Computed values

At the PBEsol+D3(BJ) level, Al₂TeSSe (No. 9) shows a cell volume V of 525.4 Å³ and a number of formula units Z of 4.
At the HSE06 hybrid DFT level, calcite-type CrBO₃ shows a cell volume V (hexagonal axes) of 258.3 Å³, a number of atoms in the cell of 30 and a volume per atom of 8.610 Å³.
At the rev-vdW-DF2 level, WSbCl (No. 187) shows a cell volume V (Z = 2) of 125.8 Å³.
According to r2SCAN meta-GGA, RbY₂TlTe₄ (No. 187) has a cell volume V of 290.7 Å³, a number of atoms in the cell of 8 and a volume per atom of 36.34 Å³.
At the r2SCAN+U+rVV10 level, LiCuO₂ (No. 11) shows a cell volume V (Z = 10) of 368.0 Å³.
At the PBE+U level, GdLa2V2C6 (I4/mmm) shows a cell volume V of 323.8 Å³, a number of atoms in the cell of 22 and a volume per atom of 14.72 Å³.
According to r2SCAN+D4, S (No. 152) has a cell volume V of 76.03 Å³ and a number of atoms in the cell of 3.
According to r2SCAN+D4, ZnPTeO₅F (No. 4) has a cell volume V of 219.4 Å³ and a number of formula units Z of 2.
At the r2SCAN+rVV10 level, Mn₃S₄ (No. 65) shows a cell volume V (14 atoms) of 248.5 Å³ and a volume per atom of 17.75 Å³.
According to DFT (PBEsol), 3R-InCuO₂ has a cell volume V (hexagonal axes, 12 atoms) of 162.6 Å³.
According to DFT (PBEsol), Al₂NiSi (No. 194) has a cell volume V of 111.4 Å³ and a number of formula units Z of 2.
At the r2SCAN+D3(BJ) level, Ag₄Se₃ (No. 141) shows a cell volume V (Z = 4) of 758.4 Å³ and a volume per atom of 27.08 Å³.